Computed values

compound & symmetry & functional & result \\
\hline
Ba₄TiIr₂O₁₂ (barium titanium iridium oxide) & P6₃mc & r²SCAN & mass density 7.39 g/cm³; formation energy with respect to competing phases 8 meV/atom; cohesive energy per atom 5.52 eV/atom \\
intermetallic YAu₂Bi & Fm3̄m & r²SCAN & plasma energy 5.04 eV; vF,rms 8.97 ×10⁵ m/s; ρ0λ product 18.4 ×10⁻¹⁶ Ω m² \\
Sc6Mg5Ge & Cmmm & r²SCAN & computed energy gap 0.00 eV \\
Sr₂PdPtAs₂ (strontium palladium platinum arsenide) & Pc & mBEEF & ΔHf -1.12 eV/atom \\
intermetallic CaGaSn & P6₃/mmc & r²SCAN & shear modulus of elasticity 33 GPa; Young's modulus (Y) 81 GPa \\
ZnAuSb & P63mc & rMS-RPBEl & density of states within about 0.2 eV of the Fermi energy 0.374 states/eV per atom \\
LaTa₇O₁₉ (lanthanum heptatantalate) & P6̄c2 & r²SCAN & mean phonon frequency ⟨ω⟩ for La atoms 136 1/cm; mean phonon frequency ⟨ω⟩ for Ta atoms 179 1/cm; mean phonon frequency ⟨ω⟩ for O atoms 460 1/cm \\
Fe4Ge & I4/m & r²SCAN & L* (CIELAB colour) 78; a* 0.00; CIELAB b* 2; C*ab 2 \\
Ta4CoSi & P4/mcc & r²SCAN & NN Co–Co separation 2.49 angstrom; NN Si–Si separation 2.49 angstrom; nearest-neighbour Ta–Co distance 2.57 angstrom \\
YPt₂(100) [Fd3̄m] on scandium arsenide (100) [Fm3̄m] & - & r2SCAN+rVV10 & ideal work of separation 2.31 J/m²; minimum atom–atom distance between film and substrate 2.67 angstrom; work function of the film minus that of the substrate 0.11 eV \\
CaIr2Al2 & P4/mbm & r²SCAN & bare Drude plasma energy 4.71 eV; minimum unscreened plasma energy over polarizations 4.64 eV; lowest bulk plasmon energy 18.12 eV; −ε1/ε2 at 633 nm 0.17; solar energy absorption of an opaque layer 48 %; visible transmittance T_vis at a film thickness of 10 nm 35 % \\
Y₄COS₂ & P2/m & r²SCAN & EFG tensor eigenvalue Vzz for C -0.20 ×10²¹ V/m²; (Vxx − Vyy)/Vzz at the C site 0.62; EFG tensor eigenvalue Vzz for O 0.90 ×10²¹ V/m²; (Vxx − Vyy)/Vzz at the O site 0.61; magnitude of CQ(O) 0.555 MHz; highest NQR transition frequency for O 0.157 MHz \\